Computed values

Task: estimate the r²SCAN with spin–orbit coupling result for conduction electrons in tetragonal Cl4Cs2Yb [I4/mmm] (remark: The undoped crystal's own electrons and holes change the coefficient by 10 μV/K or more up to 10¹⁹ per cm³ at 600 K and up to 10²⁰ at 900 K, and the second set's often at heavier doping and lower temperature too. Those values hang on the gap, and on giving electrons and holes the same relaxation time. r2SCAN usually makes a gap too narrow).
Answer: highest power factor over relaxation time (with a coefficient of at least 100 microvolt per K, 300 K) 2.7 ×10¹⁰ W/(m K² s) and highest power factor over relaxation time (with a coefficient of at least 100 microvolt per K, 600 K) 9.5 ×10¹⁰ W/(m K² s)

Q: What does r²SCAN with spin–orbit coupling give for conduction electrons in orthorhombic Cu2Se4SiSr [I222] (remark: The undoped crystal's own electrons and holes change the coefficient by 10 μV/K or more up to 10¹⁸ per cm³ at 900 K, and the second set's often at heavier doping and lower temperature too. Those values hang on the gap, and on giving electrons and holes the same relaxation time. r2SCAN usually makes a gap too narrow. HSE06 gives these bands a gap of 1.31 eV)?
A: The highest power factor over relaxation time (300 K) is 3.3 ×10¹⁰ W/(m K² s), the highest power factor over relaxation time (600 K) is 18 ×10¹⁰ W/(m K² s) and the highest power factor over relaxation time (900 K) is 35 ×10¹⁰ W/(m K² s).

Task: estimate the HSE06 with spin–orbit coupling result for conduction electrons in orthorhombic MgO5Sn2 [Cmcm].
Answer: highest power factor over relaxation time (300 K) 2.3 ×10¹⁰ W/(m K² s), highest power factor over relaxation time (600 K) 6.3 ×10¹⁰ W/(m K² s) and highest power factor over relaxation time (900 K) 11 ×10¹⁰ W/(m K² s)

Q: What does r²SCAN with spin–orbit coupling give for p-type carriers in rhombohedral AlAsSeZn [R3m]?
A: The highest power factor over relaxation time (with a coefficient of at least 100 microvolt per K, 300 K) is 6.9 ×10¹⁰ W/(m K² s) and the highest power factor over relaxation time (with a coefficient of at least 100 microvolt per K, 600 K) is 28 ×10¹⁰ W/(m K² s).

Task: estimate the HSE06 with spin–orbit coupling result for p-type carriers in rhombohedral Ba3IrO6Y [R-3c] (remark: The holes are so heavy that they may hop rather than move in bands, which the calculation assumes).
Answer: highest power factor over relaxation time (300 K) 5.9 ×10¹⁰ W/(m K² s), highest power factor over relaxation time (600 K) 4.8 ×10¹⁰ W/(m K² s) and highest power factor over relaxation time (900 K) 3.8 ×10¹⁰ W/(m K² s)

Task: estimate the HSE06 with spin–orbit coupling result for p-type carriers in triclinic AgC3N2H6S [P-1].
Answer: highest power factor over relaxation time (300 K) 10 ×10¹⁰ W/(m K² s), highest power factor over relaxation time (600 K) 20 ×10¹⁰ W/(m K² s) and highest power factor over relaxation time (900 K) 24 ×10¹⁰ W/(m K² s)

Task: estimate the HSE06 with spin–orbit coupling result for p-type carriers in tetragonal As2BiO8Y [I-4m2].
Answer: highest power factor over relaxation time (300 K) 15 ×10¹⁰ W/(m K² s), highest power factor over relaxation time (600 K) 31 ×10¹⁰ W/(m K² s) and highest power factor over relaxation time (900 K) 44 ×10¹⁰ W/(m K² s)

Task: estimate the r²SCAN with spin–orbit coupling result for holes in Sr3V2O8 [R-3m].
Answer: highest power factor over relaxation time (300 K) 30 ×10¹⁰ W/(m K² s), highest power factor over relaxation time (600 K) 40 ×10¹⁰ W/(m K² s) and highest power factor over relaxation time (900 K) 39 ×10¹⁰ W/(m K² s)

Task: estimate the r²SCAN with spin–orbit coupling result for conduction electrons in trigonal GeHgSe [P3m1] (remark: The undoped crystal's own electrons and holes change the coefficient by 10 μV/K or more up to 10¹⁹ per cm³ at 300 K, up to 10¹⁹ at 600 K and up to 10²⁰ at 900 K, and the second set's often at heavier doping and lower temperature too. Those values hang on the gap, and on giving electrons and holes the same relaxation time. r2SCAN usually makes a gap too narrow. HSE06 gives these bands a gap of 0.20 eV).
Answer: highest power factor over relaxation time (300 K) 10 ×10¹⁰ W/(m K² s), highest power factor over relaxation time (600 K) 34 ×10¹⁰ W/(m K² s) and highest power factor over relaxation time (900 K) 70 ×10¹⁰ W/(m K² s)

Q: What does r²SCAN with spin–orbit coupling give for conduction electrons in monoclinic Al2CaO6Ti [C2/c] (remark: The electrons are so heavy that they may hop rather than move in bands, which the calculation assumes)?
A: The highest power factor over relaxation time (300 K) is 3.8 ×10¹⁰ W/(m K² s), the highest power factor over relaxation time (600 K) is 3.1 ×10¹⁰ W/(m K² s) and the highest power factor over relaxation time (900 K) is 2.5 ×10¹⁰ W/(m K² s).

Q: What does r²SCAN with spin–orbit coupling give for conduction electrons in monoclinic O9RhV3 [C2/c] (remark: The undoped crystal's own electrons and holes change the coefficient by 10 μV/K or more up to 10¹⁹ per cm³ at 900 K, and the second set's often at heavier doping and lower temperature too. Those values hang on the gap, and on giving electrons and holes the same relaxation time. r2SCAN usually makes a gap too narrow. HSE06 gives these bands a gap of 2.19 eV)?
A: The highest power factor over relaxation time (with a coefficient of at least 100 microvolt per K, 300 K) is 7.4 ×10¹⁰ W/(m K² s).

Q: What does r²SCAN with spin–orbit coupling give for p-type carriers in tetragonal CuGaTe4Zn2 [I-42m] (remark: The undoped crystal's own electrons and holes change the coefficient by 10 μV/K or more up to 10¹⁸ per cm³ at 900 K, and the second set's often at heavier doping and lower temperature too. Those values hang on the gap, and on giving electrons and holes the same relaxation time. r2SCAN usually makes a gap too narrow. HSE06 gives these bands a gap of 1.54 eV)?
A: The highest power factor over relaxation time (300 K) is 5.3 ×10¹⁰ W/(m K² s), the highest power factor over relaxation time (600 K) is 16 ×10¹⁰ W/(m K² s) and the highest power factor over relaxation time (900 K) is 33 ×10¹⁰ W/(m K² s).

Q: What does HSE06 with spin–orbit coupling give for conduction electrons in rhombohedral CuRhS2 [R-3m]?
A: The highest power factor over relaxation time (with a coefficient of at least 100 microvolt per K, 600 K) is 50 ×10¹⁰ W/(m K² s).

Q: What does HSE06 with spin–orbit coupling give for p-type carriers in antiperovskite Ca3OSn [Pm-3m]?
A: The highest power factor over relaxation time (300 K) is 3.4 ×10¹⁰ W/(m K² s), the highest power factor over relaxation time (600 K) is 14 ×10¹⁰ W/(m K² s) and the highest power factor over relaxation time (900 K) is 30 ×10¹⁰ W/(m K² s).

Task: estimate the r²SCAN with spin–orbit coupling result for p-type carriers in rhombohedral Ag3AsS3 [R3c].
Answer: highest power factor over relaxation time (300 K) 3.4 ×10¹⁰ W/(m K² s), highest power factor over relaxation time (600 K) 9.2 ×10¹⁰ W/(m K² s) and highest power factor over relaxation time (900 K) 17 ×10¹⁰ W/(m K² s)

Q: What does r²SCAN with spin–orbit coupling give for conduction electrons in tetragonal O7Sr3Zr2 [I4/mmm]?
A: The highest power factor over relaxation time (300 K) is 5.7 ×10¹⁰ W/(m K² s), the highest power factor over relaxation time (600 K) is 15 ×10¹⁰ W/(m K² s) and the highest power factor over relaxation time (900 K) is 27 ×10¹⁰ W/(m K² s).

Q: What does r²SCAN with spin–orbit coupling give for conduction electrons in rhombohedral As2Se2Te [R-3m] (remark: The undoped crystal's own electrons and holes change the coefficient by 10 μV/K or more up to 10¹⁹ per cm³ at 600 K and up to 10¹⁹ at 900 K, and the second set's often at heavier doping and lower temperature too. Those values hang on the gap, and on giving electrons and holes the same relaxation time. r2SCAN usually makes a gap too narrow. HSE06 gives these bands a gap of 0.52 eV)?
A: The highest power factor over relaxation time (with a coefficient of at least 100 microvolt per K, 300 K) is 7.3 ×10¹⁰ W/(m K² s).

Task: estimate the r²SCAN with spin–orbit coupling result for conduction electrons in rhombohedral As2BaMg2O8 [R-3].
Answer: highest power factor over relaxation time (300 K) 2.8 ×10¹⁰ W/(m K² s), highest power factor over relaxation time (600 K) 7.6 ×10¹⁰ W/(m K² s) and highest power factor over relaxation time (900 K) 13 ×10¹⁰ W/(m K² s)

Q: What does HSE06 with spin–orbit coupling give for p-type carriers in rhombohedral Ag3LaSe3 [R-3]?
A: The highest power factor over relaxation time (with a coefficient of at least 100 microvolt per K, 300 K) is 7.4 ×10¹⁰ W/(m K² s).

Q: What does HSE06 with spin–orbit coupling give for p-type carriers in orthorhombic K2O3Ti [Cmcm]?
A: The highest power factor over relaxation time (300 K) is 17 ×10¹⁰ W/(m K² s), the highest power factor over relaxation time (600 K) is 36 ×10¹⁰ W/(m K² s) and the highest power factor over relaxation time (900 K) is 43 ×10¹⁰ W/(m K² s).

Q: What does HSE06 with spin–orbit coupling give for conduction electrons in chalcopyrite GeSb2Zn?
A: The highest power factor over relaxation time (with a coefficient of at least 100 microvolt per K, 300 K) is 12 ×10¹⁰ W/(m K² s) and the highest power factor over relaxation time (with a coefficient of at least 100 microvolt per K, 600 K) is 47 ×10¹⁰ W/(m K² s).

Q: What does r²SCAN with spin–orbit coupling give for p-type carriers in titanite-type AlCaO5Ta?
A: The highest power factor over relaxation time (300 K) is 12 ×10¹⁰ W/(m K² s), the highest power factor over relaxation time (600 K) is 22 ×10¹⁰ W/(m K² s) and the highest power factor over relaxation time (900 K) is 27 ×10¹⁰ W/(m K² s).

Q: What does r²SCAN with spin–orbit coupling give for conduction electrons in orthorhombic Bi2O6Se [Ccce]?
A: The highest power factor over relaxation time (300 K) is 3.4 ×10¹⁰ W/(m K² s), the highest power factor over relaxation time (600 K) is 9.4 ×10¹⁰ W/(m K² s) and the highest power factor over relaxation time (900 K) is 16 ×10¹⁰ W/(m K² s).

Q: What does HSE06 with spin–orbit coupling give for electrons in La6MoO12 [R-3] (remark: The electrons are so heavy that they may hop rather than move in bands, which the calculation assumes)?
A: The highest power factor over relaxation time (300 K) is 3.4 ×10¹⁰ W/(m K² s), the highest power factor over relaxation time (600 K) is 2.4 ×10¹⁰ W/(m K² s) and the highest power factor over relaxation time (900 K) is 2.0 ×10¹⁰ W/(m K² s).

Task: estimate the r²SCAN with spin–orbit coupling result for holes in AgMgGaSe3 [Cm] (remark: The undoped crystal's own electrons and holes change the coefficient by 10 μV/K or more up to 10¹⁹ per cm³ at 900 K, and the second set's often at heavier doping and lower temperature too. Those values hang on the gap, and on giving electrons and holes the same relaxation time. r2SCAN usually makes a gap too narrow. HSE06 gives these bands a gap of 1.30 eV).
Answer: highest power factor over relaxation time (300 K) 13 ×10¹⁰ W/(m K² s), highest power factor over relaxation time (600 K) 26 ×10¹⁰ W/(m K² s) and highest power factor over relaxation time (900 K) 35 ×10¹⁰ W/(m K² s)

Q: What does HSE06 with spin–orbit coupling give for p-type carriers in monoclinic AgAsS3Zn [Cc]?
A: The highest power factor over relaxation time (300 K) is 12 ×10¹⁰ W/(m K² s), the highest power factor over relaxation time (600 K) is 25 ×10¹⁰ W/(m K² s) and the highest power factor over relaxation time (900 K) is 30 ×10¹⁰ W/(m K² s).

Q: What does r²SCAN with spin–orbit coupling give for conduction electrons in trigonal BiITe [P3m1] (remark: The undoped crystal's own electrons and holes change the coefficient by 10 μV/K or more up to 10¹⁸ per cm³ at 600 K and up to 10¹⁹ at 900 K, and the second set's often at heavier doping and lower temperature too. Those values hang on the gap, and on giving electrons and holes the same relaxation time. r2SCAN usually makes a gap too narrow. HSE06 gives these bands a gap of 0.44 eV)?
A: The highest power factor over relaxation time (300 K) is 2.7 ×10¹⁰ W/(m K² s), the highest power factor over relaxation time (600 K) is 8.6 ×10¹⁰ W/(m K² s) and the highest power factor over relaxation time (900 K) is 16 ×10¹⁰ W/(m K² s).

Q: What does HSE06 with spin–orbit coupling give for electrons in BiSbTe3 [P2/m]?
A: The highest power factor over relaxation time (300 K) is 5.8 ×10¹⁰ W/(m K² s).

Task: estimate the HSE06 with spin–orbit coupling result for conduction electrons in HP-Bi2O3.
Answer: highest power factor over relaxation time (with a coefficient of at least 100 microvolt per K, 300 K) 2.4 ×10¹⁰ W/(m K² s), highest power factor over relaxation time (with a coefficient of at least 100 microvolt per K, 600 K) 6.7 ×10¹⁰ W/(m K² s) and highest power factor over relaxation time (with a coefficient of at least 100 microvolt per K, 900 K) 18 ×10¹⁰ W/(m K² s)

Q: What does HSE06 with spin–orbit coupling give for p-type carriers in monoclinic AsCd2P3Sn2 [C2]?
A: The highest power factor over relaxation time (300 K) is 10 ×10¹⁰ W/(m K² s), the highest power factor over relaxation time (600 K) is 35 ×10¹⁰ W/(m K² s) and the highest power factor over relaxation time (900 K) is 63 ×10¹⁰ W/(m K² s).

Task: estimate the r²SCAN with spin–orbit coupling result for conduction electrons in orthorhombic Ba3OSi [Imma] (remark: The undoped crystal's own electrons and holes change the coefficient by 10 μV/K or more up to 10¹⁸ per cm³ at 300 K, up to 10¹⁹ at 600 K and up to 10²⁰ at 900 K, and the second set's often at heavier doping and lower temperature too. Those values hang on the gap, and on giving electrons and holes the same relaxation time. r2SCAN usually makes a gap too narrow. HSE06 gives these bands a gap of 0.34 eV).
Answer: highest power factor over relaxation time (300 K) 5.2 ×10¹⁰ W/(m K² s), highest power factor over relaxation time (600 K) 16 ×10¹⁰ W/(m K² s) and highest power factor over relaxation time (900 K) 33 ×10¹⁰ W/(m K² s)

Task: estimate the r²SCAN with spin–orbit coupling result for p-type carriers in orthorhombic AuBaSeTe2Y [Cmcm] (remark: The undoped crystal's own electrons and holes change the coefficient by 10 μV/K or more up to 10¹⁸ per cm³ at 900 K, and the second set's often at heavier doping and lower temperature too. Those values hang on the gap, and on giving electrons and holes the same relaxation time. r2SCAN usually makes a gap too narrow. HSE06 gives these bands a gap of 1.18 eV).
Answer: highest power factor over relaxation time (300 K) 2.7 ×10¹⁰ W/(m K² s), highest power factor over relaxation time (600 K) 9.2 ×10¹⁰ W/(m K² s) and highest power factor over relaxation time (900 K) 18 ×10¹⁰ W/(m K² s)